Boltzmann equation in the hybrid HSE06 run on KNa3Ca2Si2S8 (space group No. 3), temperature: 300 finished: mean width of the phonons, as a share of their frequency, at 300 K by the Boltzmann equation in HSE06 = 8.27 %